r2SCAN gives C3MoNb2 in P-3m1 an E_f of -0.4 eV per atom. PBEsol predicts that ScPdIn5 in P4/mmm has an E_f of -0.4 eV per atom. r2SCAN predicts that Co3Ga9Nd2 in Cmcm has an E_f of -0.4 eV per atom. rev-vdW-DF2 gives a sheet of CaTlSCl an E_f of -1.7 eV per atom. PET-MAD-S 1.6+D3(BJ) (machine-learned potential) predicts that Mg2Se4Sn in I-42m has an E_f of -1.0 eV per atom. r2SCAN+rVV10 predicts that AsLaTeYb in P4/mmm has an E_f of -1.8 eV per atom. r2SCAN predicts that CaCu2F9Tl3 in P-3m1 has an E_f of -2.3 eV per atom. r2SCAN gives As3Se2Ta10 in Cmme an E_f of -0.5 eV per atom. r2SCAN+rVV10 gives CaNbP in P4/nmm an E_f of -0.9 eV per atom. r2SCAN gives Bi2Te2O5(TeO3)2 in P21/c an E_f of -1.2 eV per atom. r2SCAN+U+rVV10 predicts that C2H10MoN2O10S2 in C2/c has an E_f of -1.0 eV per atom. r2SCAN+SOC predicts that Cu3Nb2 in Immm has an E_f of 0.1 eV per atom.